First-principles data

When 2H-BaMnO3 in P63/mmc (double counting: following, kelvin: 600) is calculated with PBEsol+DMFT at 600 K, the relative DMFT spectral weight of the magnetic ions at the poorer gap edge (taken as 0 for no gap or a gap set by a wide band) is 59 % and the DMFT average long-lived local moment per Mn atom is 2.9 μ_B.
When Fe7GaN2 in Fm-3m, #225 is calculated with PBEsol+DMFT at 600 K with a fixed double counting, the relative DMFT spectral weight of the magnetic ions at the poorer gap edge (taken as 0 for no gap or a gap set by a wide band) is 0.0 % and the DMFT average long-lived local moment per Fe atom is 1.5 μ_B.
We ran PBEsol+DMFT at 600 K on MnC2O4·2H2O in C2/c and found that its relative DMFT spectral weight of the magnetic ions at the poorer gap edge (taken as 0 for no gap or a gap set by a wide band) is 0.0 % and its DMFT average long-lived local moment per Mn atom is 4.9 μ_B.
When MnCoB in P-62m, #189 (double counting: fixed, kelvin: 600) is calculated with PBEsol+DMFT at 600 K with a fixed double counting, the relative DMFT spectral weight of the magnetic ions at the poorer gap edge (taken as 0 for no gap or a gap set by a wide band) is 0.0 %.
We ran PBEsol+DMFT at 600 K with a fixed double counting on Sr3CrN3 in P6_3/m, #176 (double counting: fixed, kelvin: 600) and found that its relative DMFT spectral weight of the magnetic ions at the poorer gap edge (taken as 0 for no gap or a gap set by a wide band) is 0.0 %.
When Ba2GeTcO6 in Cmmm, #65 (double counting: following, kelvin: 600) is calculated with PBEsol+DMFT at 600 K, the relative DMFT spectral weight of the magnetic ions at the poorer gap edge (taken as 0 for no gap or a gap set by a wide band) is 64 %.
When Mn3As2 in F-43m, #216 (double counting: fixed, kelvin: 600) is calculated with PBEsol+DMFT at 600 K with a fixed double counting, the relative DMFT spectral weight of the magnetic ions at the poorer gap edge (taken as 0 for no gap or a gap set by a wide band) is 0.0 % and the DMFT average long-lived local moment per Mn atom is 3.8 μ_B.
We ran PBEsol+DMFT at 600 K with a fixed double counting on Cu2NiO4 in Fd-3m (double counting: fixed, kelvin: 600) and found that its relative DMFT spectral weight of the magnetic ions at the poorer gap edge (taken as 0 for no gap or a gap set by a wide band) is 0.0 %.